Simulation summary

* monoclinic Y3NiPt2 (P2_1/m, #11): r²SCAN average Bader charge of Y 1.67 e, average Bader charge of Ni -1.20 e, average Bader charge of Pt -1.91 e